DFT results

According to PBEsol on HSE06 bands + SOC, zinc-blende boron nitride (-0.5% biaxial strain in the (001) plane) has an electron mobility at 300 K (mean over directions) of 1215 cm²/(V s), an electron mobility at 300 K (in the strained plane, on average) of 1058 cm²/(V s), an electron mobility at 300 K (normal to the strained plane) of 1531 cm²/(V s), a hole mobility at 300 K (mean over directions) of 402.0 cm²/(V s) and a hole mobility at 300 K (in the strained plane, on average) of 390.4 cm²/(V s). In the lab, BN (cubic, F-43m) shows a hole mobility of 500 cm²/(V s) (300 K, p-type, acceptor concentration 5e18 cm-3). In the lab, unstrained BN (cubic, F-43m) shows an electron mobility of 200 cm²/(V s) (300 K).

At the PBEsol on HSE06 bands + SOC level, zinc-blende magnesium sulphide shows an electron mobility at 300 K (mean over directions) of 212.4 cm²/(V s).